Simulation summary

## GeIn (#221)
DFT (r2SCAN) results
unit cell volume: 44.65 Å³
number of atoms in the cell: 2

## Ga₄As₃Sb (#160)
DFT (PBEsol) results
unit-cell volume (hexagonal axes): 578.7 Å³
number of formula units Z: 3